Formula	Space group	System	Functional	Remark	Result
VMgB4	P6/mmm, no. 191	-	DFT-r2SCAN	-	reflectance at 450 nm 39 %; reflectance at 550 nm 40 %; reflectance at 633 nm 45 %; reflectance at 650 nm 46 %
SrMg2P2O8	P-3, no. 147	300 K	DFT-r2SCAN	-	median mean free path Λ of thermal energy carriers 5.1 nm; median group velocity of heat-carrying phonons 2.8 km s⁻¹; median relaxation time of heat-carrying phonons 2.0 ps
GaNi6Sc12	Im-3, no. 204	-	DFT-r2SCAN	-	shortest Ni–Ni distance 2.33 angstrom; Sc–Ni nearest-neighbor distance 2.45 angstrom; Sc–Ga nearest-neighbor distance 3.14 angstrom
InSbSTe2	Imm2, no. 44	same cell size and shape as BiSbSTe2	OFR2	-	theoretical electronic band gap 0.00 eV
Ac4CaS7	Cm, no. 8	-	r²SCAN+rVV10	-	occupation n_6d per Ac atom 1.7; occupation n_5f per Ac atom 0.5; occupied Ac 5f band center relative to the valence band maximum -2.33 eV; occupation n_3p per S atom 4.7; occupied S 3p band center relative to the valence band maximum -1.51 eV
calcium titanate	R-3c, no. 167	-	r²SCAN shifted to the HSE06 gap	-	E_onset (direct absorption, α = 1/μm) 3.96 eV; theoretical optical absorption onset relative to Eg 0.07 eV; E_onset (direct absorption, α = 10/μm) 4.20 eV; optical absorption coefficient for vertical transitions at a wavelength of 589 nm 0.00 per μm; maximum theoretical PV efficiency for a 0.5-micrometer-thick absorber (direct absorption only) 0.1 %
Ru6Ga5Al	Cmmm	-	DFT-r2SCAN	-	Ru 4d partial density of states at the Fermi level per eV per Ru atom 1.54; Ga 4s partial density of states at the Fermi level per eV per Ga atom 0.008; Ga 4p partial density of states at the Fermi level per eV per Ga atom 0.14; Al 3p partial density of states at the Fermi level per eV per Al atom 0.14
Re2Sm	P63/mmc, no. 194	-	DFT-r2SCAN	-	interband ε2 at 3 eV 19; interband ε2 at 5 eV 11
AuNi3Si6	R-3m, no. 166	-	DFT-r2SCAN	-	average Ni vibrational frequency ωav 242 cm⁻¹; average Au vibrational frequency ωav 78 cm⁻¹; average Si vibrational frequency ωav 308 cm⁻¹
Ni2Cu3	P4132	double counting: fixed, bands: pbesol, kelvin: 600	PBEsol+DMFT at 600 K with a fixed double counting, paramagnetic	-	theoretical paramagnetic-phase band gap from dynamical mean-field theory 0.0 eV; DFT+DMFT mass enhancement factor 1.55; DMFT electronic specific heat coefficient per formula unit 11.3 mJ/(mol K²); largest PM-state long-lived site magnetic moment along one axis calculated with DMFT 0.17 μ_B; maximum instantaneous local moment along a single axis (DMFT) 0.98 μ_B
GaCoGe	Pnma, no. 62	-	DFT-r2SCAN	-	bulk modulus K 125 GPa
Ca2Ge3O8	C2/m, no. 12	Ca-on-Ge antisite defect, site multiplicity 4, Wyckoff letter h, frac. coords 0 0.26 0.5	r²SCAN with HSE06 band edges	further charges may be stable	emission FWHM at 300 K for electron capture in charge state -1 0.75 eV
Ni3Ca2O8	C2/m, no. 12	-	r²SCAN+rVV10	-	net spin moment 0.00 μB per atom
In2CrS4	Imma	-	DFT-r2SCAN	-	largest spin magnetic moment in an atom-centered sphere 3.32 μ_B; average spin splitting in the highest 1 eV of occupied states 0.033 eV; average spin splitting in the lowest 1 eV of unoccupied states 0.053 eV; largest transport spin polarization 23 %; relative energy of the lowest-lying non-altermagnetic spin structure (lowest altermagnet taken as zero) 3.4 meV per magnetic atom
ZnAuNb4C2	P-6m2, no. 187	-	PET-MAD-S 1.6 (machine-learned potential)	without LO-TO splitting	highest Γ-point phonon frequency 629 cm⁻¹
niobium indium carbide	R3m, no. 160	-	DFT-r2SCAN	-	principal component of the electric field gradient at the indium site -20.5 ×10²¹ V/m²; (Vxx − Vyy)/Vzz at the In site 0.00; magnitude of CQ(In) 383 MHz; highest-frequency In NQR line 63.9 MHz; principal component of the electric field gradient at the carbon site 0.16 ×10²¹ V/m²; (Vxx − Vyy)/Vzz at the C site 0.00
Al3CuGd	I4mm, no. 107	-	DFT-r2SCAN	-	theoretical electronic band gap 0.00 eV
Ag7Pd2Ca3	R-3m, no. 166	-	DFT-r2SCAN	-	spectral width of the indefinite-permittivity range 0.00 eV; average imaginary part of the interband relative permittivity (800–2500 nm) 30
CoCaF6	R-3m, no. 166	-	DFT-r2SCAN	without LO-TO splitting	highest Γ-point phonon frequency 598 cm⁻¹
VZrCN	P4mm	-	OFR2	-	theoretical electronic band gap 0.00 eV
ZrSnO3	R-3	-	r²SCAN and r²SCAN+rVV10	-	static dielectric constant ε0 15.7
Al2Mo2Ti	P4/mbm, no. 127	-	DFT-HSE06	-	lowest ω_opt(Γ) (< 0 if imaginary) -43.09 cm⁻¹
Sn2NaCsBr6	R3, no. 146	-	r²SCAN+rVV10	-	occupied Br 4p band center relative to the valence band maximum -2.91 eV
AlGa5Ag6	C2/m, no. 12	-	DFT-r2SCAN	-	bulk resistivity times mean free path along the axis where the product is largest 12.8 ×10⁻¹⁶ Ω m²